Calculated properties

Crystal	Space group	Theory	Electronic density of states near the Fermi level (within about 0.4 eV) [states/eV per atom]	Spin polarization P close to the Fermi level [%]	Largest local magnetic moment (spin contribution) [Bohr magnetons]
Co1 Ir1 Sc2	Fm-3m, no. 225	r2SCAN	0.344	1.74	1.226